Calculated properties

Compound & Space group & System & Theory & Remark & Result \\
\hline
Sr2MnSbO6 & I4/m, no. 87 & evaluated at temperature T = 300 K & r2SCAN+U & - & frequency below which heat is carried in 100 nm grains (50%) 91 cm-1; frequency below which heat is carried in 100 nm grains (90%) 350 cm-1 \\
Au6InO8Cl & Fm-3m & - & r²SCAN & - & absorption of a small sphere in water (400 to 700 nm) 6.1 μm²/μm³; absorption of a small sphere in water (700 to 1350 nm) 17 μm²/μm³ \\
Ruddlesden-Popper Sr2SnO4 & I4/mmm, no. 139 & - & r²SCAN & - & energy above hull 6 meV/atom; cohesive energy 5.24 eV/atom; density 5.72 g/cm³; formation energy with spin-orbit coupling -2.633 eV/atom \\
Ba2HgS2Br2 & C2/m, no. 12 & - & mBEEF & - & energy of formation -1.9 eV/atom \\
Sc2CHF & P3m1 & - & r2SCAN+D4 & - & calculated least direct gap 1.70 eV \\
NbSeS & Pm, no. 6 & - & HSE06+D3(BJ) & doubtful: the cell and its end members may not have kept one structure & energy of mixing from NbSe2 and NbS2 in the R3m structure -2.621 meV/atom \\
Al10Ge2O19 & Cmc21, no. 36 & - & r2SCAN shifted to the HSE06 gap & - & refractive index at 589 nm (along a) 1.65; refractive index at 589 nm (along b) 1.66; refractive index at 589 nm (along c) 1.66 \\
Ag6TeO6 & R-3, no. 148 & - & r²SCAN & - & electron Frohlich coupling 1.77; electron polaron binding 48 meV; electron polaron mass 0.79 m_e; hole Frohlich coupling 3.24; hole polaron binding 90 meV; hole polaron mass 4.3 m_e \\
Nb3VB7 & Cmcm, no. 63 & - & r²SCAN & - & elastic constant (C11) 525 GPa; elastic constant (C12) 152 GPa; elastic constant (C13) 158 GPa; elastic constant (C22) 545 GPa; elastic constant (C23) 161 GPa; elastic constant (C33) 542 GPa \\
Cs2Pd4U6S17 & P4/mnc, no. 128 & - & r²SCAN & - & band centre from the valence band top (filled shells, U 5f) -0.97 eV; electrons per atom (filled shells, S 3p) 4.5; band centre from the valence band top (filled shells, S 3p) -3.12 eV \\
YSc2SiC & P4/mmm, no. 123 & - & r²SCAN & - & field gradient Vzz (Si) 1.90 ×10²¹ V/m²; field gradient's asymmetry (Si) 0.00; field gradient Vzz (C) 0.19 ×10²¹ V/m²; field gradient's asymmetry (C) 0.00 \\
Mg6CuAu5 & Cmmm, no. 65 & - & r²SCAN & - & resistivity times mean free path along worst axis 10.8 ×10⁻¹⁶ Ω m² \\
RbK2ReO4 & I-4, no. 82 & +1.6% (001) biaxial strain, out-of-plane dimension fixed & HSE & - & calculated band gap 3.4 eV \\
MgTi2MnIr2Ga2 & P-4m2, no. 115 & - & r²SCAN & - & bulk modulus 169 GPa \\
Ti2VO5(OH) & P21/c, no. 14 & - & r2SCAN+U & - & mean Bader charge (Ti) 2.40 e; mean Bader charge (V) 2.00 e; mean Bader charge (O) -1.24 e; mean Bader charge (H) 0.63 e \\
Fe2Pt3Zn & P4/mmm, no. 123 & - & r²SCAN & - & states at Fermi level with spin-orbit coupling 0.47 per eV per atom; cohesive energy with spin-orbit coupling 4.77 eV/atom \\
Sr2Mn2O4Se & Pnma, no. 62 & evaluated at temperature T = 600 K & r²SCAN & - & frequency below which heat is carried in 100 nm grains (50%) 55 cm-1; frequency below which heat is carried in 100 nm grains (90%) 482 cm-1 \\
Fe8Zn & I4/mmm, no. 139 & (101) facet & r²SCAN & - & work function 4.0 eV \\
WRu3 & P-6m2, no. 187 & - & PBEsol+DMFT at 600 K with a fixed double counting & - & magnetic ions' share of the states at the poorer edge of the gap by DMFT, taken as 0 if there is no gap or a wide band sets it 0.00 % \\
BaSc4O6 & Cmcm, no. 63 & - & r²SCAN & - & interband ε2 (0.5 eV) 16; interband ε2 (0.75 eV) 10; interband ε2 (1 eV) 12; interband ε2 (1.25 eV) 6.6; interband ε2 (1.5 eV) 3.4; interband ε2 (2 eV) 1.8 \\
BaYCuTe3 & Cmcm, no. 63 & La on the Ba site (La_{Ba}) & DD-RSH-CAM & - & transition level above valence band (+1/0) 1.33 eV; transition level below conduction band (+1/0) 0.03 eV \\
Pb2Pa2O7 & Cmmm, no. 65 & - & r²SCAN & - & volume 15 Å³/atom \\
monoclinic K3YF6 & - & - & r²SCAN & - & density 2.88 g/cm³; energy above competing phases 22 meV/atom; cohesive energy 4.76 eV/atom \\
Cr2Al & I4/mmm, no. 139 & evaluated at temperature T = 300 K & r²SCAN & metallic, and in good metals electrons carry most of the heat; the lattice part leaves out scattering by electrons, so may be too high & lattice thermal conductivity 56 W/(m K); isotopically pure lattice thermal conductivity 65 W/(m K); lattice thermal conductivity in 100 nm grains 33 W/(m K); lattice thermal diffusivity 20 mm²/s; isochoric heat capacity 2.72 MJ/(m³ K); heat capacity weighted anharmonic linewidth percent of frequency 0.18 \\
Cu2WO4 & P-1 & O vacancy, site 2i at 0.49 0.45 0.66, in the growth that favours it most & r2SCAN with HSE06 band edges & further charges may be stable & formation energy with Fermi level at valence band top (charge +1) 1.70 eV; formation energy with Fermi level at valence band top (charge 0) 2.85 eV \\
HgZnSe2 & Pmc21 & - & PET-OMat-S (machine-learned potential) & - & energy of formation -0.4 eV/atom \\
Na2MgGeO4 & Pc, no. 7 & evaluated at temperature T = 300 K & r²SCAN & - & lattice thermal conductivity (a) 7.1 W/(m K); lattice thermal conductivity (b) 6.2 W/(m K); lattice thermal conductivity (c) 8.3 W/(m K) \\
zinc (10-10)–single-layer MoSi2N4 interface & - & - & r2SCAN+rVV10 with HSE06 band edges & this method failed a lab check: a barrier's change between two contacts, against spectra & electron barrier 0.605 eV; hole barrier 1.77 eV \\
C14H12ClNO2 & P-1, no. 2 & - & r2SCAN+rVV10 & - & mean Bader basin volume (C) 9.8 Å³; mean Bader basin volume (H) 5.8 Å³; mean Bader basin volume (O) 16.0 Å³; mean Bader basin volume (N) 13.6 Å³; mean Bader basin volume (Cl) 29.2 Å³ \\
ZnCl2 & P42/nmc & - & r2SCAN+rVV10 & - & electron density of states mass 0.38 m_e; effective density of conduction states at 300 K 6e+18 per cm³; distance to the next conduction band 1.12 eV; hole mass 2.4 m_e; hole density of states mass 5.0 m_e; effective density of valence states at 300 K 2.8e+20 per cm³ \\
MnCr2VTe6 & R3, no. 146 & - & HSE & - & calculated band gap 0.0 eV \\
Li4CrVTe2O12 & P1, no. 1 & - & r²SCAN & - & electrons per atom (filled shells, Cr 3d) 4.1; band centre from the valence band top (filled shells, Cr 3d) -2.17 eV; electrons per atom (filled shells, V 3d) 2.9; band centre from the valence band top (filled shells, V 3d) -5.23 eV; electrons per atom (filled shells, Te 5s) 0.7; band centre from the valence band top (filled shells, Te 5s) -10.81 eV \\